DFT results

According to DFT (r2SCAN), K2MgF4 in No. 139 (calculated at 300 K) has a cutoff frequency for 50% of the phonon heat transport in 100 nm grains of 100 cm-1 and a cutoff frequency for 90% of the phonon heat transport in 100 nm grains of 377 cm-1.

At the HSE06 with r2SCAN's spin-orbit shift level, the PtS2/HgI2 vdW heterojunction shows a calculated band gap E_g of HgI2 of 2.56 eV and a calculated band gap E_g of PtS2 of 2.62 eV.

At the r2SCAN+rVV10 with HSE06 band edges level, N substituting for O in kermesite (antimony oxysulfide) (2i site at (0.07, 0.91, 0.07)) shows a (3+/2+) triple donor level below the conduction band of 1.68 eV, a (0/-) acceptor level above the valence band of 0.52 eV and a (0/-) acceptor level below the conduction band of 1.44 eV.

According to DFT (r2SCAN), ZnAs4 in No. 14 has a calculated band gap of 0.00 eV.